Calculated properties

HgMg₇Se₆Te₂ (Amm2)
functional: LDA
unit cell volume: 881.4 Å³
number of formula units Z: 2

MnAg5 (Cmmm)
functional: r2SCAN
conventional cell volume: 204.9 Å³
number of formula units Z: 2
volume per atom: 17.07 Å³

lithium cuprate (Immm)
functional: r²SCAN+U+rVV10
unit cell volume: 96.10 Å³
number of formula units Z: 2

GaAlTiCd (Pmm2)
functional: MACE-MPA-0 (machine-learned potential)
cell volume V: 134.9 Å³
number of formula units Z: 2

BaSi₈ (P3̄m1)
functional: r2SCAN
volume of the unit cell: 198.7 Å³
number of atoms in the cell: 9
volume per atom: 22.08 Å³

Mg₃Ba₂H₁₀ (C2/m)
functional: r2SCAN
conventional cell volume (60 atoms): 760.8 Å³

Mo₂WTaC₄ (P3m1)
functional: PET-OMat-S (machine-learned potential)
unit-cell volume (8 atoms): 85.77 Å³

CdPd₃ (Pm3̄m)
functional: r2SCAN
unit cell volume: 63.85 Å³
number of formula units Z: 1

niobium arsenide (R3m)
functional: PBEsol
conventional cell volume (hexagonal axes, 12 atoms): 207.9 Å³

PdBi₂GeSb₂O₁₂ (P312)
functional: r²SCAN+rVV10
unit cell volume: 231.1 Å³
number of atoms in the cell: 18

ZrV2Mo3 (P2/m)
functional: HSE06
cell volume (Z = 1): 93.15 Å³
volume per atom: 15.53 Å³

Y2ScIrGa3Ge2 (Amm2)
functional: r²SCAN+SOC
cell volume V (18 atoms): 339.4 Å³